Calculations on SnO on MgAl2Se4 with HSE06 with r2SCAN's spin-orbit shift yield a theoretical E_g(bottom layer) of 2.10 eV and a theoretical E_g(top layer) of 3.96 eV.
Calculations on the SnSe₂/HfSe₃ vdW heterojunction with HSE06 with r2SCAN's spin-orbit shift yield a theoretical E_g(bottom layer) of 1.05 eV and a theoretical E_g(top layer) of 1.45 eV.
With HSE06 with r2SCAN's spin-orbit shift, we obtain for GaSe on InSe a theoretical E_g(bottom layer) of 2.39 eV and a theoretical E_g(top layer) of 2.98 eV.
Calculations on the WSeTe/SnS vdW heterojunction with HSE06 with r2SCAN's spin-orbit shift yield a theoretical E_g(bottom layer) of 2.13 eV and a theoretical E_g(top layer) of 1.49 eV.
Calculations on the MoSe₂/GeSe vdW heterojunction with HSE06 with r2SCAN's spin-orbit shift yield a theoretical E_g(bottom layer) of 1.819 eV and a theoretical E_g(top layer) of 1.795 eV.
With HSE06 with r2SCAN's spin-orbit shift, we obtain for the MoTe₂/GaS vdW heterojunction a theoretical E_g(bottom layer) of 3.30 eV and a theoretical E_g(top layer) of 1.37 eV.
With HSE06 with r2SCAN's spin-orbit shift, we obtain for MoSeTe on HfSSe (remark: unreliable, as it has next to no gap) a theoretical E_g(bottom layer) of 1.41 eV and a theoretical E_g(top layer) of 1.59 eV.
With HSE06 with r2SCAN's spin-orbit shift, we obtain for the LaOBr/GaS vdW heterojunction a theoretical E_g(bottom layer) of 3.30 eV and a theoretical E_g(top layer) of 5.54 eV.